Computed values

r²SCAN predicts that the (021) surface of In2SiTe6 (C2/c) has a surface energy of 0.14 J/m2.